| Crystal | Space group | Case | Theory | Remark | CBM effective mass [m0] | experiment |
|---|---|---|---|---|---|---|
| platinum pernitride | Pa-3 | -1.5% (111) biaxial strain, out-of-plane dimension fixed | DFT-r2SCAN | - | 0.65 | - |
| beta-cristobalite silica | I-42d | under biaxial strain of -1.2% in the (100) plane | GLLB-SC | - | 0.60 | SiO2 (amorphous): electron mass 0.5 m_e (film, tunnelling effective mass, thermally grown thin oxide, Fowler-Nordheim tunnelling) |
| CsClF | I4/mmm | - | DFT (LDA) | - | 2.01 | - |
| Sn₂OF₂ | C2/m | - | r2SCAN+rVV10 | - | 1.30 | - |
| SrCu2Se2 | I4/mmm | - | DFT-r2SCAN | - | 0.28 | - |
| PbIn2SnO6 | R-3 | - | HLE17 | - | 0.33 | - |
| Mg₂TiGeO₆ | C2/m | - | DFT-PBEsol | doubtful | 1.19 | - |
| C₁₀H₈Br₂HgN₂S₂ | C2/c | - | r2SCAN+rVV10 | - | 4.10 | - |
| barium gallate | Ama2 | - | AK13 | - | 0.51 | - |
| AgMgCo₂F₈ | Amm2 | - | r2SCAN+U | - | 14.00 | - |
| C₁₉H₂₀O | Cmc2₁ | - | r2SCAN+rVV10 | - | 15.00 | - |
| SrCa2MoO6 | P21/c | - | DFT-r2SCAN | - | 1.40 | - |
| Pm₂UO₆ | Immm | - | DFT-r2SCAN | - | 4.10 | - |
| Te₂As₂S | R-3m | sheet, 1 monolayer | DFT (LDA) | - | 0.09 | - |
| Li₃Hg₂In₃Te₈ | P-4 | - | DFT-PBEsol | - | 0.11 | - |
| RbNa₂TeH | P4/mmm | - | mBJ | - | 0.52 | - |
| CsC2N2Br | R-3m | - | TASK | - | 1.96 | - |
| zinc-blende MgSe | F-43m | +3.38% shear strain between [001] and [110] | HISS+SOC | - | 0.21 | - |
| Fr₂NaYCl₆ | Fm-3m | - | r2SCAN+rVV10 | - | 1.90 | - |
| Rb2LiFeCl6 | Fm-3m | - | r2SCAN+U | - | 11.00 | - |
| RbLiMnTe₂ | I-4m2 | - | r2SCAN+rVV10 | - | 1.90 | - |
| LaIn₂BiSe₄ | P2/m | - | DFT-r2SCAN | doubtful: the gap is so narrow that the bands may be inverted | 0.16 | - |
| Rb₂Na₂HfTe₄ | C222 | - | HISS | doubtful | 1.19 | - |
| Sc₂GeSe₄ | Fd-3m | - | r2SCAN+rVV10 | - | 0.66 | - |